Crystal & Symmetry & Case & Theory & Result & expt. \\
\hline
rock salt calcia & - & -2.4% axial strain in the [110] direction & HSE06+BSE & lowest direct exciton binding energy 0.469 eV; energy of the first bright exciton 5.141 eV; 589 nm refractive index with excitonic contributions included 2.018 & unstrained CaO (lime, cubic, Fm-3m): refractive index = 1.837 (at 589 nm) \\
IrCu5Al6 & Immm & 193Ir Mössbauer spectrum & DFT (r2SCAN) & chemical isomer shift of Ir relative to iridium metal -0.14 mm/s & - \\
CO$_2$ (carbon dioxide) & Pbcn, #60 & - & r2SCAN+rVV10 & effective mass of electrons 0.71 mₑ & - \\
NiPt$_3$Cu$_4$ & Immm, #71 & - & DFT (r2SCAN) & absolute local spin moment on Ni including SOC 0.94 μ_B & - \\
Na$_2$NpF$_8$ & I4/mmm, #139 & - & hybrid DFT (HSE06) & calculated band gap 3.22 eV & - \\
Mg4AlSn & P4/mmm & - & DFT (r2SCAN) & reflectance at 450 nm 68 %; reflectance at 550 nm 59 %; reflectance at 633 nm 51 %; reflectance at 650 nm 48 % & - \\
CuInSiSe$_4$ & I$\bar{4}$, #82 & - & r2SCAN and r2SCAN+rVV10 & highest longitudinal-optic (LO) polar mode frequency 432 1/cm & - \\
Na$_2$MoBr$_6$ & R$\bar{3}$, #148 & - & hybrid DFT (HSE06) & calculated minimum direct band gap 1.41 eV & - \\
AsTe & Fm-3m & - & PBEsol+SOC & plasma energy ħω_p 11.1 eV; r.m.s. band velocity at the Fermi level 1.54 ×10⁶ m/s; N(E$_F$) for both spins 0.50 per eV per atom; electron-phonon coupling parameter λ$_{ep}$ 0.92; transport EPC parameter 1.19; phonon energy at which the cumulative transport electron-phonon coupling reaches half its total 12 meV & - \\
RbTl2TcBr8 & P2/m & - & r2SCAN+rVV10 & mean Bader atomic volume of rubidium 29.5 Å3; mean Bader atomic volume of thallium 28.7 Å3; mean Bader atomic volume of technetium 13.8 Å3; mean Bader atomic volume of bromine 36.5 Å3 & - \\
LaPtAg$_2$ & Cmcm, #63 & - & DFT (r2SCAN) & La-site V$_{zz}$ 7.87 ×10²¹ V/m²; abs(C$_Q$) for La 39.2 MHz; position of the highest-frequency peak in the lanthanum NQR spectrum 8.31 MHz; Ag-site V$_{zz}$ -1.74 ×10²¹ V/m²; Ag quadrupolar asymmetry parameter η$_Q$ 0.80 & - \\
C14H11NO & P21 & - & r2SCAN+rVV10 & electron occupation of the 2p subshell per carbon atom 2.8; band center ε_2p − E$_{VBM}$ of occupied C states -4.77 eV; electron occupation of the 1s subshell per hydrogen atom 0.7; band center ε_1s − E$_{VBM}$ of occupied H states -5.90 eV; electron occupation of the 2p subshell per oxygen atom 4.7; band center ε_2p − E$_{VBM}$ of occupied O states -4.87 eV & - \\